## Mg4In2Sn3 in P-1
r2SCAN results
average volume of magnesium atoms by Bader partitioning: 8.3 Å3
average volume of indium atoms by Bader partitioning: 34.4 Å3
average volume of tin atoms by Bader partitioning: 37.2 Å3

## SnIn2Pd8 in Immm
r2SCAN results
average volume of palladium atoms by Bader partitioning: 17.4 Å3
average volume of indium atoms by Bader partitioning: 16.0 Å3
average volume of tin atoms by Bader partitioning: 15.4 Å3

## Zn9Ti2Zr in R-3m
r2SCAN results
average volume of zirconium atoms by Bader partitioning: 16.7 Å3
average volume of titanium atoms by Bader partitioning: 12.8 Å3
average volume of zinc atoms by Bader partitioning: 15.3 Å3

## ReHoBa2O6 in Fm-3m
r2SCAN results
average volume of barium atoms by Bader partitioning: 22.5 Å3
average volume of holmium atoms by Bader partitioning: 12.4 Å3
average volume of rhenium atoms by Bader partitioning: 10.0 Å3
average volume of oxygen atoms by Bader partitioning: 13.1 Å3